Computed values

We ran DFT-r2SCAN on orthorhombic barium vanadium sulfide (Cmc2₁, orthorhombic) and found that its magnetic moment is 0.00 μB/formula unit.

When orthorhombic Na₃Sm₂(BO₃)₃ (Amm2, orthorhombic) is calculated with DFT-r2SCAN (remark: 4f moments left out), the total magnetic moment is 0.00 μB/formula unit.

When orthorhombic Mo₂TiCrN₄ (Imma, orthorhombic) is calculated with DFT-HSE06 (remark: doubtful; another spin order may be lower), the net magnetic moment is 2.66 μB/formula unit.

We ran PBEsol+SOC on cubic PuTl₃ (Pm3̄m, cubic) and found that its total spin moment per formula unit is 0.00 μB.

When trigonal Mn₂Zn₃Sb₄ (P3m1, trigonal) is calculated with r2SCAN+rVV10 (remark: the magnetic order is undecided), the magnetic moment is 8.34 μB per formula unit.

When Ti4O7 (P-1) is calculated with vdW-DF-cx, the total spin moment per formula unit is 0.75 μB.

We ran DFT-HSE06 on triclinic NiV₂F₁₂ (P1̄, triclinic) and found that its net magnetic moment per f.u. is 2.00 μB.

When orthorhombic Hf₂ZrFe₆Al₃ (Immm, orthorhombic) is calculated with OFR2 (remark: another spin order may be lower), the net magnetisation is 2.70 μB per formula unit.

We ran DFT-r2SCAN on BaPa3N3Te (P4/nmm) (remark: the magnetic order is undecided) and found that its magnetic moment per formula unit is 0.00 μB.

When W2NCl8 (P-1) is calculated with r2SCAN+U+rVV10, the net magnetic moment per f.u. is 1.00 μB.

When rhombohedral La₄Pt₃ (R3̄c, rhombohedral) is calculated with DFT-r2SCAN, the total spin moment is 0.00 μB per formula unit.

When Ca2TiO4 (Pnma) is calculated with DFT-r2SCAN, the magnetic moment is 0.00 μB per formula unit.

When orthorhombic BiNb₂O₆F (Imma, orthorhombic) is calculated with r2SCAN+rVV10, the net magnetic moment per f.u. is 0.00 μB.

When tetragonal YNpH₄ (P4/mmm, tetragonal) is calculated with DFT-HSE06 (remark: doubtful: the cells may be in different spin or electronic states, so their differences needn't come from the stated change; another spin order may be lower), the total spin moment per formula unit is 3.79 μB.

When trigonal Sc₆AsTe₇I₇ (P321, trigonal) is calculated with r2SCAN+D4, the net magnetic moment per f.u. is 0.00 μB.

When triclinic SrV₂(P₂O₇)₂ (P1̄, triclinic) is calculated with r2SCAN+U, the magnetic moment is 4.00 μB per formula unit.